{"compound": "In₂Ga", "space_group": "C2/m", "method": "r2SCAN+rVV10", "volume of the unit cell [Å³]": 277.8, "number of formula units Z": 4}
{"compound": "LaCu2P2", "space_group": "I4/mmm", "method": "DFT (PBEsol)", "volume of the unit cell [Å³]": 163.5, "number of atoms in the cell": 10}
{"compound": "BaB2Se6", "space_group": "Cmce", "method": "r2SCAN meta-GGA", "volume of the unit cell (36 atoms) [Å³]": 924.5, "volume per atom [Å³]": 25.68}
{"compound": "CdZnPb₂As₄", "space_group": "I4̄", "method": "DFT (PBEsol)", "volume of the unit cell (16 atoms) [Å³]": 445.4}